r²SCAN+rVV10 gives monoclinic Ra₂P₂S₆ [P2₁/c, #14] a hole effective mass at 24 degrees from the direction perpendicular to the bc plane of 1.1 m_0, a hole mass along the b-axis of 2.7 m_0 and a hole effective mass at 5° from [10−1] of 6.8 m_0.
DFT-r2SCAN gives monoclinic Cu₂MgSiSe₂S₂ [C2, #5] (at 300 K) an intragranular κ_lat along the a axis (grain size 100 nm) of 2.0 W/(m K), a lattice thermal conductivity along the b axis within a single 100 nm grain of 2.1 W/(m K) and a grain-interior phonon thermal conductivity parallel to c at 100 nm grain size of 2.2 W/(m K).
DFT-r2SCAN predicts that tetragonal ZrPd₅As [P4/mmm, #123] has a reflectivity at 450 nm of 54 %, a reflectivity at 550 nm of 60 %, a reflectivity at 633 nm of 60 % and a reflectivity at 650 nm of 59 %.
DFT-r2SCAN predicts that tetragonal CmSiO₄ [I4₁/amd, #141] has a magnitude of the Cm spin magnetic moment with spin-orbit coupling of 5.77 Bohr magnetons and a spin contribution to the total magnetic moment with SOC of 5.82 μB per formula unit.
HISS predicts that ZnAl2TiN4 [Pmn21] has a band gap calculated with HISS of 5.12 eV and a theoretical HISS minimum direct gap minus fundamental gap of 0.35 eV.
r²SCAN+rVV10 with HSE06 band edges predicts that PtSSe/PtTeSe bilayer (remark: this method failed a lab check: barrier for holes) has a VBO (PtTeSe − PtSSe) of 0.433 eV.
DFT-r2SCAN gives monoclinic Sc₃PdGa₃ [C2/m, #12] a real part ε1 of the complex permittivity for 633 nm light of -2.7 and an ε″(633 nm) of 14.
DFT-r2SCAN gives orthorhombic YAuSe₂ [Ama2, #40] an avg. Bader charge (Y) of 1.93 e, an avg. Bader charge (Au) of -0.15 e and an avg. Bader charge (Se) of -0.89 e.
r²SCAN+U predicts that RaCo3V2O8(OH)2 [R-3m] has a mh* (ab plane) of 1.3 m_0 and a mh* along c of 46 m_0.
r²SCAN+rVV10 gives PtTeSe/WSi₂N₄ bilayer an interlayer binding energy of 17.14 meV/Å^2, an interlayer distance d of 3.358 Å and an interface dipole of 0.218 eV.
r²SCAN+U gives Sr2CoTeO6 [P-1] a number of electrons in occupied 2p states per O atom of 5.2 and a VBM-referenced center of mass of the occupied O 2p partial DOS of -2.71 eV.
DFT-r2SCAN predicts that monoclinic YSc₃Se₂ [C2/m, #12] has an average Bader volume per Y atom of 16.9 Å^3, an average Bader volume per Sc atom of 19.8 Å^3 and an average Bader volume per Se atom of 30.0 Å^3.
HSE06 with spin–orbit coupling gives hole transport in rhombohedral NaInSe₂ [R-3m, #166] a Seebeck coefficient α for a doping density of 1e+18/cm³ at 900 K of 792 uV/K, a Seebeck coefficient α for a doping density of 1e+19/cm³ at 900 K of 593 uV/K, a Seebeck coefficient α for a doping density of 1e+20/cm³ at 900 K of 396 uV/K and a Seebeck coefficient α for a doping density of 1e+21/cm³ at 900 K of 203 uV/K.
DFT-PBEsol gives monoclinic Y₄Te₃Se₄ [C2/m, #12] an average high-frequency dielectric constant of 9.383 and an orientationally averaged refractive index in the long-wavelength limit of 3.063.
r²SCAN with spin–orbit coupling predicts that electrons in Ba3Mg2Cu2P4 [P-3m1] (remark: The undoped crystal's own electrons and holes change the coefficient by 10 μV/K or more up to 10¹⁸ per cm³ at 300 K, up to 10¹⁹ at 600 K and up to 10²⁰ at 900 K, and the second set's often at heavier doping and lower temperature too. Those values, of which some even have their sign reversed, hang on the gap, and on giving electrons and holes the same relaxation time. r2SCAN usually makes a gap too narrow. HSE06 gives these bands a gap of 0.72 eV) has a Seebeck coefficient α for a doping density of 1e+18/cm³ at 900 K of 46 uV/K, a Seebeck coefficient α for a doping density of 1e+20/cm³ at 900 K of -208 uV/K and a Seebeck coefficient α for a doping density of 1e+21/cm³ at 900 K of -130 uV/K.
DFT-HSE06 predicts that a substitutional Si impurity at the B site in rhombohedral CoBO₃ [R-3c, #167] has a donor level (+/0) above Ev of 0.85 eV and a donor level (+/0) below Ec of 2.41 eV.